With DFT-r2SCAN, we obtain for K3TlTi2Nb2Te8 [P-3m1] (remark: the magnetic order is undecided) a highest magnetic moment on any atom of 0.91 μB, a volume magnetization μ0M of 0.05 T, a magnitude of the spin polarization at the Fermi level of 60 % and an energy gain of the FM state over the most stable alternative spin configuration of 0.0 meV per magnetic atom.
Calculations on Li15CuNi4(PO4)8 [P1] with r2SCAN+U (remark: the magnetic order is undecided) yield a highest magnetic moment on any atom of 1.69 μB, a volume magnetization μ0M of 0.00 T and an energy gain of the FM state over the most stable alternative spin configuration of 0.0 meV per magnetic atom.